First-principles data

[PBEsol] BaSr2Ga4O9 (space group R32), lattice fixed to that of BaSr2In4O9 (remark: doubtful): average electronic part of the relative permittivity = 5.313, static refractive index n(0) averaged over directions = 2.305
[r2SCAN] Mg2PdPt (space group Cmmm): absolute value of eQV_zz/h at the palladium nucleus = 72.7 MHz, highest-frequency Pd NQR line = 20.5 MHz
[HSE06] KNaAg2C4N4 (space group P2/m), at a pressure of 8 GPa: minimum optical phonon frequency ω_min at the Γ point (imaginary modes negative) = 26.17 cm^-1
[r2SCAN] GeNb3O6 (space group P6_3/mcm): absolute value of eQV_zz/h at the oxygen nucleus = 1.68 MHz, highest-frequency O NQR line = 0.458 MHz
[r²SCAN + SOC] SrTeO3·H2O (space group P21/c), holes (remark: The holes are so heavy that they may hop rather than move in bands, which the calculation assumes): maximum power factor divided by relaxation time at room temperature = 6.7 ×10¹⁰ W/(m K² s), maximum power factor divided by relaxation time at 600 K = 7.9 ×10¹⁰ W/(m K² s), maximum power factor divided by relaxation time at 900 K = 8.0 ×10¹⁰ W/(m K² s)
[HSE06] SiO2 (space group P1): calculated energy gap = 7.54 eV; vs experiment: SiO2 (phase not stated): band gap 9.0 eV (300 K)
[r2SCAN] Tc2FeB2 (space group P4/mbm): cell volume per atom = 10.1 Å^3/atom
[r2SCAN] HfZrNi (space group Ima2): width of the hyperbolic frequency range = 0.00 eV, average interband contribution to Im(ε) in the 800–2500 nm range = 68
[r2SCAN] TiSi(001)/Si(111), O interstitial at the interface, at a coverage of 0.49 × 10¹⁴ atoms cm⁻² (remark: the contact is strongly strained; an idealized interface; this method failed its lab check): impurity energy at the interface relative to the Si interior = -0.13 eV, energy to transfer the dopant from the TiSi interior to the interface = -0.61 eV
[r2SCAN] Sc3C2Ge (space group P63/mmc), -0.75% biaxial strain in the (11-20) plane: cell volume per atom = 15.4 Å^3/atom
[r2SCAN] YAl8 (space group Pnma): average net Bader charge per Y atom = 1.46 e, average net Bader charge per Al atom = -0.18 e
[r2SCAN] ZnSnF6 (space group R-3), at 300 K: κ_lat (a axis) = 4.5 W m⁻¹ K⁻¹, κL along b = 4.5 W m⁻¹ K⁻¹, κL along c = 6.7 W m⁻¹ K⁻¹